First-principles data

compound; symmetry; method; remark; result
AuCaCu; P-6m2; r²SCAN; -; "unit cell volume 62.97 Å³; number of formula units Z 1"
Ti3Te; Pm-3n; optB88-vdW; -; "unit cell volume 142.2 Å³; number of formula units Z 2"
HfIr2Mg2TiZn2; P-4m2; rev-vdW-DF2; -; unit cell volume (8 atoms) 126.9 Å³
Na3GeTe3; P21/c; r²SCAN+rVV10; -; "unit cell volume 871.4 Å³; number of atoms in the cell 28"
magnesium iodide (MgI2); Ibam; HSE06+D3; -; "unit cell volume 450.1 Å³; number of atoms in the cell 12"
InPd4Zn3; R-3m; r²SCAN; -; unit cell volume (hexagonal axes, 24 atoms) 356.9 Å³
4H-silicon carbide; -; HSE; -; "unit cell volume (Z = 4) 82.24 Å³; volume per atom 10.28 Å³"
CdSb2; P4_32_12; GGA-PBEsol; -; unit cell volume (Z = 8) 841.0 Å³
CZr4; Pm-3m; GGA-PBEsol; -; "unit cell volume 95.81 Å³; number of formula units Z 1"
CdIn2SnO6; P-6m2; LDA; -; unit cell volume (Z = 1) 133.8 Å³
B4CrMgMn2; Pmmm; HISS; -; unit cell volume (Z = 1) 70.40 Å³
IrNbMoO6; P42nm; r²SCAN+rVV10; -; unit cell volume (Z = 2) 200.3 Å³
Cu2HgSiS4; I-42m; GGA-PBEsol; -; "unit cell volume (Z = 2) 300.1 Å³; volume per atom 18.76 Å³"
YInS2; R-3m; GGA-PBEsol; -; "unit cell volume (hexagonal axes) 293.6 Å³; number of atoms in the cell 12"
Sn2SrZn2; P2_1/m; r²SCAN+SOC; -; unit cell volume (10 atoms) 243.0 Å³
AuCoMnPt; Pmmm; r²SCAN; not the ground state; unit cell volume (8 atoms) 118.5 Å³
HoSbTe3; R3m; r²SCAN+D4; -; "unit cell volume (hexagonal axes) 501.0 Å³; number of atoms in the cell 15"
Li14N6O3P2; P-3; r²SCAN+rVV10; -; unit cell volume (25 atoms) 217.2 Å³
GePbPt2Sr; P4/nmm; r²SCAN; -; "unit cell volume (10 atoms) 221.9 Å³; volume per atom 22.19 Å³"
Cd4Mg2SeTe5; Cm; MACE-MPA-0+D3(BJ) (machine-learned potential); -; unit cell volume (Z = 2) 801.1 Å³
MgO6SrWY; Cm; TM; -; "unit cell volume (20 atoms) 258.3 Å³; volume per atom 12.91 Å³"
Au2Bi2InSb; P-4m2; PET-MAD-S 1.6 (machine-learned potential); -; unit cell volume (Z = 1) 164.2 Å³
Cs2YBiS4; P2/m; vdW-DF3-opt2; -; unit cell volume (Z = 1) 234.5 Å³
C4V3Zr; Pm-3m; HSE; -; "unit cell volume 78.13 Å³; number of atoms in the cell 8; volume per atom 9.767 Å³"
In2Ga2S5Se; C2; LDA; -; unit cell volume (20 atoms) 402.5 Å³
BeCd4MgTe8Zn2; Cm; HSE; -; "unit cell volume 1016 Å³; number of atoms in the cell 32"
BiInPd4Sb2; Cc; PET-OMat-S (machine-learned potential); -; unit cell volume (Z = 4) 686.5 Å³
CrGa2ScSe6; Cm; r²SCAN+rVV10; -; "unit cell volume (20 atoms) 473.2 Å³; volume per atom 23.66 Å³"
S; Cmme; LDA; doubtful: it relaxed to a cell whose proportions differ from the given one's by over 8%; "unit cell volume 172.8 Å³; number of atoms in the cell 8; volume per atom 21.60 Å³"
Au2CdSe2SiTe2; C2; GGA-PBEsol; -; "unit cell volume 416.6 Å³; number of formula units Z 2; volume per atom 26.04 Å³"
BrCu2N2Nb; P-6m2; GGA-PBEsol; -; "unit cell volume (6 atoms) 78.11 Å³; volume per atom 13.02 Å³"
In2PSb; R3m; GGA-PBEsol; -; "unit cell volume (hexagonal axes) 358.3 Å³; number of formula units Z 3; volume per atom 29.86 Å³"